Calculated properties

We ran r2SCAN meta-GGA on orthorhombic Sc₂Pt₂Ga (space group Immm) and found that its scandium 3d density of states at the Fermi energy per eV per scandium atom is 0.68, its platinum 5d density of states at the Fermi energy per eV per platinum atom is 0.15, its gallium 4s density of states at the Fermi energy per eV per gallium atom is 0.029 and its gallium 4p density of states at the Fermi energy per eV per gallium atom is 0.51. We ran r2SCAN meta-GGA on ZnO (0001) with a Ca₂In overlayer and found that its interfacial energy per unit area (γ_int) is -2.62 J m⁻².